Q: What does r²SCAN with the coupling to phonons give for trigonal MgAl4Ti5N10 (P3m1) (spin-orbit: if heavy)?
A: The electronic heat capacity coefficient calculated with r2SCAN, after any correction for spin-orbit interaction is 24.09 mJ/(mol K²).

Q: What does r²SCAN with the coupling to phonons give for tetragonal Sc5Rh15B (P4/mmm)?
A: The electronic heat capacity coefficient calculated with r2SCAN, after any correction for spin-orbit interaction is 60.71 mJ/(mol K²).

Q: What does Eliashberg theory (on r²SCAN's linear response, with PBEsol's spin-orbit correction) give for rhombohedral Sc2TeI2 (R-3m)?
A: The electronic heat capacity coefficient calculated with r2SCAN, after any correction for spin-orbit interaction is 11.09 mJ/(mol K²), the Tc (anisotropic Eliashberg, r2SCAN, any SOC correction included) is 3.3 K, the electron-phonon coupling parameter λel-ph is 0.79, the isotropic Eliashberg Tc is 2.9 K, the r2SCAN pairing gap variation over the Fermi surface, with spin-orbit correction if any is 65 % and the defect-free London length λL calculated with r2SCAN, including the spin-orbit correction if any is 91 nm.

Q: What does r²SCAN with the coupling to phonons give for rhombohedral Sc4ZrN4 (R-3m) (spin-orbit: if heavy)?
A: The electronic heat capacity coefficient calculated with r2SCAN, after any correction for spin-orbit interaction is 11.39 mJ/(mol K²).

Task: estimate the r²SCAN with the coupling to phonons result for trigonal Sc2TiN3 (P-3m1) (spin-orbit: if heavy).
Answer: electronic heat capacity coefficient calculated with r2SCAN, after any correction for spin-orbit interaction 4.16 mJ/(mol K²)

Q: What does Eliashberg theory (on r²SCAN's linear response, with PBEsol's spin-orbit correction) give for orthorhombic Ta7W5 (Cmmm)?
A: The electronic heat capacity coefficient calculated with r2SCAN, after any correction for spin-orbit interaction is 33.75 mJ/(mol K²), the Tc (anisotropic Eliashberg, r2SCAN, any SOC correction included) is 0.8 K, the electron-phonon coupling parameter λel-ph is 0.464, the isotropic Eliashberg Tc (r2SCAN, SOC-corrected where applicable) is 0.7 K, the defect-free London length λL calculated with r2SCAN, including the spin-orbit correction if any is 37 nm and the intrinsic coherence length ξ0 (r²SCAN, SOC-corrected where applicable) is 750 nm.

Task: estimate the Eliashberg theory (on r²SCAN's linear response, with PBEsol's spin-orbit correction) result for hexagonal CaBi (P6_3/mmc).
Answer: electronic heat capacity coefficient calculated with r2SCAN, after any correction for spin-orbit interaction 1.50 mJ/(mol K²), Tc (anisotropic Eliashberg, r2SCAN, any SOC correction included) 0.4 K, electron-phonon coupling parameter λel-ph 0.31, isotropic Eliashberg Tc (r2SCAN, SOC-corrected where applicable) 0.0 K, r2SCAN λ⟨ω²⟩ with spin-orbit correction where applied 46 meV² and α²F-weighted log-average phonon energy from r2SCAN, including any correction for SOC 9.2 meV

Task: estimate the r²SCAN with the coupling to phonons result for Pd2Zn (Pnma).
Answer: electronic heat capacity coefficient calculated with r2SCAN, after any correction for spin-orbit interaction 1.82 mJ/(mol K²)

Task: estimate the r²SCAN with the coupling to phonons result for Ti7N8 (Fm-3m) (spin-orbit: if heavy).
Answer: electronic heat capacity coefficient calculated with r2SCAN, after any correction for spin-orbit interaction 14.95 mJ/(mol K²)

Task: estimate the r²SCAN with the coupling to phonons result for monoclinic La2Ni5B4 (C2/m).
Answer: electronic heat capacity coefficient calculated with r2SCAN, after any correction for spin-orbit interaction 15.06 mJ/(mol K²)

Task: estimate the r²SCAN with the coupling to phonons result for hexagonal Rh2B (P6_3/mmc) (spin-orbit: if heavy).
Answer: electronic heat capacity coefficient calculated with r2SCAN, after any correction for spin-orbit interaction 7.97 mJ/(mol K²)

Task: estimate the Eliashberg theory (on r²SCAN's linear response, with PBEsol's spin-orbit correction) result for orthorhombic ScHf3N (Pmn2_1).
Answer: electronic heat capacity coefficient calculated with r2SCAN, after any correction for spin-orbit interaction 10.94 mJ/(mol K²), Tc (anisotropic Eliashberg, r2SCAN, any SOC correction included) 0.2 K, electron-phonon coupling parameter λel-ph 0.36, isotropic Eliashberg Tc 0.1 K, defect-free London length λL calculated with r2SCAN, including the spin-orbit correction if any 127 nm and intrinsic coherence length ξ0 (r²SCAN, SOC-corrected where applicable) 1474 nm

Task: estimate the Eliashberg theory (on r²SCAN's linear response, with PBEsol's spin-orbit correction) result for ScZr2Sb (Cmcm).
Answer: electronic heat capacity coefficient calculated with r2SCAN, after any correction for spin-orbit interaction 11.86 mJ/(mol K²), Tc (anisotropic Eliashberg, r2SCAN, any SOC correction included) 0.5 K, electron-phonon coupling parameter λel-ph 0.42, isotropic Eliashberg Tc (r2SCAN, SOC-corrected where applicable) 0.4 K, defect-free London length λL calculated with r2SCAN, including the spin-orbit correction if any 90 nm and intrinsic coherence length ξ0 (r²SCAN, SOC-corrected where applicable) 624 nm